## Hg1 S2 Te3 Zn4 (R3m, no. 160)
Stillinger-Weber (force field) results
bulk modulus B0: 80 GPa

## ZnMgSe (Zn content 93.75%)–InAlP (In content 12.5%) heterointerface grown on GaAs0.4375P0.5625(110)
HSE06 + SOC results
valence band discontinuity ΔEv (positive if higher in Zn0.9375Mg0.0625Se): 0.00370 eV
theoretical band gap Eg of Zn0.9375Mg0.0625Se: 2.37 eV
theoretical band gap Eg of In0.125Al0.875P: 2.21 eV